Computed values

With r2SCAN meta-GGA, we obtain for orthorhombic YAu₃ in Pmmn a DOS near EF (about ±0.4 eV) of 0.329 states/eV per atom. Calculations on a neutral Sc-on-Pd antisite (site 2 of 2) in ScHfPd6 in P63/mmc (32-atom cell) with r2SCAN meta-GGA yield a DOS near EF (about ±0.4 eV) of 0.300 states/eV per atom.